At the r2SCAN shifted to the HSE06 gap level, YAc(BO3)2 (space group C2/c) shows a refractive index at 589 nm (at 32° from c) of 1.76, a refractive index at 589 nm (at 51° from a) of 1.83 and a refractive index at 589 nm (along b) of 1.84. At the r2SCAN shifted to the HSE06 gap level, SrRuSbO6 (space group P312) shows a refractive index at 589 nm (across c) of 2.31 and a refractive index at 589 nm (along c) of 2.07.